Calculated properties

ScCu₃O₆ (#65) was studied in HSE06, where its Λ50 at 300 K (phonon BTE, HSE06) equals 131.7 nm and its relative contribution of four-phonon processes to the scattering of heat-carrying modes at 300 K, from the Boltzmann transport equation with HSE06 equals 11.9 %.